First-principles data

## rhombohedral LiLuC2O6 in R-3, rhombohedral
PBEsol results
cell volume (hexagonal axes): 311.3 Å³
number of atoms in the cell: 30

## Ag2GaVTe4 in I-4
LDA results
cell volume: 454.0 Å³
number of atoms in the cell: 16